Q: What does r2SCAN+rVV10 give for Li4Al3Si3O12Br (space group P-43n)?
A: The total magnetic moment per atom is 0.0 μB/atom.

Q: What does r2SCAN+rVV10 give for KSnP (space group P63mc)?
A: The total magnetic moment per atom is 0.0 μB/atom.

Q: What does DFT-r2SCAN give for Rb2Ni3PbF12 (space group R-3m)?
A: The total magnetic moment per atom is 0.1 μB/atom.

Q: What does r2SCAN+U give for RbFe2F6 (space group Fmmm)?
A: The total magnetic moment per atom is 0.0 μB/atom.

Task: estimate the DFT-PBE result for ScMg2Ni (space group Cmcm).
Answer: total magnetic moment per atom 0.0 μB/atom

Task: estimate the DFT-r2SCAN result for ZrGe2O6 (space group C2).
Answer: total magnetic moment per atom 0.0 μB/atom

Q: What does vdW-DF-cx give for TlLuSe2 (space group R-3m)?
A: The total magnetic moment per atom is 0.0 μB/atom.

Q: What does r2SCAN+rVV10 give for KNb(BO3)2 (space group R-3)?
A: The total magnetic moment per atom is 0.0 μB/atom.

Task: estimate the DFT-r2SCAN result for ScPt (space group P213).
Answer: total magnetic moment per atom 0.0 μB/atom

Task: estimate the DFT-r2SCAN result for KCoO3 (space group P63/mmc).
Answer: total magnetic moment per atom 0.4 μB/atom

Task: estimate the DFT-r2SCAN result for NaSrPd2H4 (space group P4/mmm).
Answer: total magnetic moment per atom 0.0 μB/atom

Q: What does DFT-r2SCAN give for NaPF6 (space group I4/m)?
A: The total magnetic moment per atom is 0.0 μB/atom.

Q: What does r2SCAN+rVV10 give for Rb4CdBr6 (space group R-3c)?
A: The total magnetic moment per atom is 0.0 μB/atom.

Q: What does DFT-r2SCAN give for Ti6BeTe2 (space group P-62m)?
A: The total magnetic moment per atom is 0.0 μB/atom.

Task: estimate the r2SCAN+U result for RbCuCoF7 (space group Pm).
Answer: total magnetic moment per atom 0.0 μB/atom

Q: What does DFT-r2SCAN give for stannite Cu2HgGeS4 (space group I-42m)?
A: The total magnetic moment per atom is 0.0 μB/atom.

Q: What does DFT-r2SCAN give for K5H(CN2)2 (space group P4/ncc)?
A: The total magnetic moment per atom is 0.0 μB/atom.

Q: What does HSE06+D3 give for LaCI (space group C2/m)?
A: The total magnetic moment per atom is 0.0 μB/atom.

Task: estimate the DFT-HSE06 result for CsLaNb2O7 (space group P4/mmm).
Answer: total magnetic moment per atom 0.0 μB/atom

Task: estimate the r2SCAN+U result for NiPtO3 (space group Cmmm).
Answer: total magnetic moment per atom 0.0 μB/atom

Task: estimate the r2SCAN+rVV10 result for defect chalcopyrite HgAl2Se4.
Answer: total magnetic moment per atom 0.0 μB/atom

Task: estimate the DFT-PBE result for TbNiSi2 (space group Cmcm) (remark: 4f moments left out).
Answer: total magnetic moment per atom 0.0 μB/atom

Task: estimate the r2SCAN+rVV10 result for MoO3·H2O (space group C2).
Answer: total magnetic moment per atom 0.0 μB/atom

Q: What does r2SCANh give for PtSi39 (space group I-4)?
A: The total magnetic moment per atom is 0.0 μB/atom.